barium titanium oxide BaTiO$_3$ (P$\bar{3}$m1, No. 164) | DFT-r2SCAN | cell volume (25 atoms) 333.2 Å³ | volume per atom 13.33 Å³
CaPd2Si2 (I4/mmm) | DFT-r2SCAN | cell volume V (10 atoms) 173.9 Å³